DFT results

ZrScRu2Co4C2 in I4/mmm / DFT (r2SCAN) / total magnetic moment per atom: 0.28 μB per atom
Co5Ni in P4/mmm, lattice fixed to that of Rh5Ni / DFT (r2SCAN) / total magnetic moment per atom: 1.75 μB per atom
CsScO2 in P2_1/c / r²SCAN+rVV10 / total magnetic moment per atom: 0.00 μB per atom
Na2LiC16Te in R-3m / DFT (r2SCAN) / total magnetic moment per atom: 0.00 μB per atom
InGa3TiSb5 in R3m, lattice fixed to that of InGa3AlSb5 / TASK / total magnetic moment per atom: 0.10 μB per atom
CuScTe2 in P3m1 / DFT (r2SCAN) / total magnetic moment per atom: 0.00 μB per atom
KBaSnNb3O9 in P3m1 / DFT (r2SCAN) / total magnetic moment per atom: 0.00 μB per atom
trirutile LiFe2F6 in P4_2nm / r²SCAN+U / total magnetic moment per atom: 0.00 μB per atom
K3NiO2 in P42/mnm / MGGAC / total magnetic moment per atom: 0.17 μB per atom
Y3Se2 in R-3m / r²SCAN+rVV10 / total magnetic moment per atom: 0.21 μB per atom
FePtO2 in R-3m / r²SCAN+U / total magnetic moment per atom: 0.00 μB per atom
NaAlVF6 in P-31c / r²SCAN+U / total magnetic moment per atom: 0.00 μB per atom
MnPdSb6 in C2/m / DFT (r2SCAN) / total magnetic moment per atom: 0.00 μB per atom
Cs2ScCoBr6 in P-3m1, (10-10) surface, 13.1 Å film / DFT (LDA) / total magnetic moment per atom: 0.20 μB per atom
Fe10Pt17Al3 in P-1 / DFT (r2SCAN) / total magnetic moment per atom: 1.21 μB per atom
Fe2Ni3Pt in P4/mmm / DFT-PBEsol / total magnetic moment per atom: 1.23 μB per atom
Heusler Ru2MnSi / DFT (r2SCAN) / total magnetic moment per atom: 0.00 μB per atom
Nb7Co in Im-3m / r²SCAN-L / total magnetic moment per atom: 0.07 μB per atom
MnRh2In in P4/mmm, -2% isotropic strain within the (001) plane / AM05 / total magnetic moment per atom: 1.10 μB per atom
Mn4Co4GeSi3 in Pm / DFT (r2SCAN) / total magnetic moment per atom: 1.33 μB per atom
Li4ZnP2 in P6_3mc / r²SCAN+rVV10 / total magnetic moment per atom: 0.00 μB per atom
Cr3B4 in Immm / hybrid DFT (HSE06) (remark: in its own antiferromagnetic order) / total magnetic moment per atom: 0.00 μB per atom
Mn5FePt2Ni8 in P-1 / DFT (r2SCAN) / total magnetic moment per atom: 1.79 μB per atom
Gd6Co2Al in Immm / DFT (r2SCAN) / total magnetic moment per atom: 0.00 μB per atom
Ni2AuSi in P4/mmm, lattice fixed to that of Ni2AuGa / WC (remark: doubtful) / total magnetic moment per atom: 0.00 μB per atom
NaLa4S5 in I4/m / r²SCAN+U / total magnetic moment per atom: 0.00 μB per atom
Zr5In3 in Fmmm / DFT (r2SCAN) / total magnetic moment per atom: 0.00 μB per atom
Y2CoRuAl in Imm2 / DFT (r2SCAN) / total magnetic moment per atom: 0.00 μB per atom
MnSbSe2Br in Pnma / r²SCAN+rVV10 / total magnetic moment per atom: 0.00 μB per atom
SnMoSe5 in C2 / r²SCAN+rVV10 / total magnetic moment per atom: 0.00 μB per atom
MgNiO3 in P-31c / r²SCAN+rVV10 / total magnetic moment per atom: 0.00 μB per atom
USnSe3 in P2_1/m / r²SCAN+rVV10 / total magnetic moment per atom: 0.40 μB per atom